compound, space group, functional, remark, energy of formation [eV per atom], experimental value
zinc-blende manganese sulfide, -, vdW-DF-cx, -, -0.61, "formation enthalpy = -47.6 kcal/mol (β, sphalerite, 298 K)"
Sr9Te2Se, #12, MACE-MPA-0 (machine-learned potential), -, -0.82, -
ZrTa2C3, #129, BLYP, -, -0.78, -
silver niobate, #12, r2SCAN, -, -2.10, -
OsLuPO, #129, r2SCAN, -, -2.00, -
In2Li2SiS6, #9, r2SCAN, -, -1.04, -
MgAg2, Cmcm, r2SCAN, -, -0.14, -
Zr3SeTe5, #156, mBEEF, doubtful: it includes the strain energy of another functional's geometry, -1.03, -
SnSc4Sb2Se, #121, MACE-MPA-0 (machine-learned potential), -, -0.50, -
AlMg2, #189, r2SCAN, -, 0.01, -
Y2TiIr4Si3, P-4m2, r2SCAN, -, -1.14, -
Ga2AlB2P5, #44, r2SCAN, -, -0.37, -